Zr6PtZn in I4/mmm, No. 139
functional: r²SCAN
energy of formation: -0.34 eV/atom